Simulation summary

BaLaCu₂Sb₂ (P3̄m1, trigonal) by r2SCAN+rVV10 => nearest neighbours (Cu–Sb) 2.59 Å, nearest neighbours (La–Cu) 3.23 Å, nearest neighbours (Ba–Sb) 3.54 Å
W₂MoS₆ (P3m1, trigonal) by r2SCAN+rVV10 => nearest neighbours (Mo–S) 2.40 Å, nearest neighbours (W–S) 2.41 Å